Task: estimate the DFT-r2SCAN result for B2 iron monosilicide (biaxially strained by -2% in the (110) plane).
Answer: V/N 10 A^3/atom

Q: What does r2SCAN+U give for Cr4CdMgO8 (space group No. 216)?
A: The V/N is 11 A^3/atom.

Q: What does r2SCAN+rVV10 give for a neutral Mo-on-Se antisite (site 1 of 4) in TaMoS2Se2 (space group P3m1) (36-atom cell, from the pure elements)?
A: The E_f is 4.7 eV.

Task: estimate the DFT-r2SCAN result for Nb11Co4Ir9 (space group Cmmm).
Answer: V/N 15 A^3/atom

Task: estimate the r2SCAN+U result for TiNiTl2O6 (space group No. 12).
Answer: magnetic moment per atom 0.0 Bohr magnetons per atom

Task: estimate the r2SCAN+U result for Fe3AmB4O12 (space group No. 5).
Answer: magnetic moment per atom 0.0 Bohr magnetons per atom

Q: What does r2SCAN+rVV10 shifted to the HSE06 gap give for HgCaK2Br6 (space group No. 146)?
A: The n(E ⊥ c) at 589 nm is 1.91 and the refractive index n_c at 589 nm is 1.90.

Task: estimate the DFT-r2SCAN result for Al2InY2 (space group No. 127).
Answer: minimum Al–Al interatomic distance 2.60 Å, shortest In–Al distance 2.83 Å and shortest Y–Al distance 3.08 Å

Q: What does r2SCAN+rVV10 give for Sn3Te4 (space group No. 166)?
A: The V/N is 32 A^3/atom.

Task: estimate the DFT-r2SCAN result for the (011) surface of BaAu2GeS4 (space group C2221) (ending in AuS over 3 S).
Answer: mean tensile surface stress (τ_11 + τ_22)/2 0.9 N/m

Task: estimate the HSE06 + SOC result for n-type carriers in LaSb5O12 (space group No. 166).
Answer: maximum PF/τ at 300 K 20 ×10¹⁰ W/(m K² s), maximum PF/τ at 600 K 32 ×10¹⁰ W/(m K² s) and maximum PF/τ at 900 K 35 ×10¹⁰ W/(m K² s)

Task: estimate the r2SCAN+rVV10 result for Ga4SnSb2Te (space group I-42m) (at 300 K).
Answer: 100 × F_cubic/F_harmonic at classical thermal displacements 18, 4ph percentage of the scattering rate of heat-carrying modes 13 and coherence contribution to lattice thermal conductivity in percent 1

Q: What does DFT-r2SCAN give for ScSr2S3 (space group No. 164)?
A: The T_lum (film thickness 10 nm) is 94 %, the bandwidth of hyperbolic dispersion is 0.54 eV and the mean interband ε″ (800–2500 nm) is 5.5.

Q: What does r2SCAN+rVV10 give for V5Te8 (space group No. 164)?
A: The ⟨q_Bader⟩(V) is 1.14 e and the ⟨q_Bader⟩(Te) is -0.71 e.

Q: What does DFT-r2SCAN give for NaPtTeO6 (space group P-31c)?
A: The J_s is 0.099 T and the spin polarization at the Fermi level is -100 %.

Q: What does DFT-r2SCAN give for GaTi6C (space group No. 148)?
A: The shear modulus is 61.1 GPa, the Young's modulus of elasticity is 158 GPa, the Poisson ratio (ν) is 0.29, the crystal density is 4.93 g/cm^3, the bulk modulus of elasticity is 128 GPa and the universal elastic anisotropy index is 0.67.

Q: What does r2SCAN + SOC give for positive charge carriers (holes) in BaLiBS3 (space group No. 14)?
A: The maximum PF/τ at 300 K is 6.9 ×10¹⁰ W/(m K² s), the maximum PF/τ at 600 K is 16 ×10¹⁰ W/(m K² s) and the maximum PF/τ at 900 K is 22 ×10¹⁰ W/(m K² s).

Q: What does DFT-HSE06 give for tin(II) sulfide (space group No. 11) (in the unit cell of SnSe)?
A: The electron band mass is 0.23 m_0.
Measurements on unstrained SnS (Pnma) find an electron mass of 0.45 m_e (density-of-states, approximate).

Task: estimate the r2SCAN+rVV10 result for ScBaTe3 (space group No. 62).
Answer: magnitude of e²qQ/h at the Sc site 7.33 MHz and frequency of the uppermost Sc NQR line 1.51 MHz

Task: estimate the r2SCAN+rVV10 result for C6H6Li2O6 (space group No. 12).
Answer: shear modulus 17.6 GPa, Young's modulus of elasticity 46.0 GPa, Poisson ratio (ν) 0.31, crystal density 1.79 g/cm^3, bulk modulus of elasticity 34.8 GPa and universal elastic anisotropy index 3.1

Task: estimate the DFT-r2SCAN result for stannite copper manganese tin sulfide.
Answer: elastic modulus c11 92.4 GPa, elastic modulus c12 64.9 GPa, elastic modulus c13 60.8 GPa, elastic modulus c33 94.1 GPa, elastic modulus c44 34.5 GPa and elastic modulus c66 39.7 GPa

Q: What does r2SCAN and HSE06 give for O3-type NaCrS2 (space group R-3m)?
A: The total (electronic + ionic) dielectric constant is 10.

Q: What does r2SCAN+rVV10 give for Pt(111) on TiSi-ended Ti5Si3(0001) (Mn5Si3 structure)?
A: The interfacial spacing d is 1.88 Å.

Task: estimate the r2SCAN with HSE06 band edges result for the Si vacancy in 6H-carborundum (space group No. 186) (Wyckoff position 2b at (1/3, 2/3, 0.17), growth conditions that minimize the defect formation energy).
Answer: E_f(q = +2, E_F = E_VBM) 3.10 eV, E_f(q = +1, E_F = E_VBM) 4.54 eV, E_f(q = 0, E_F = E_VBM) 6.99 eV, E_f(q = -1, E_F = E_VBM) 8.38 eV, E_f(q = -2, E_F = E_VBM) 10.98 eV and E_f(q = -3, E_F = E_VBM) 13.99 eV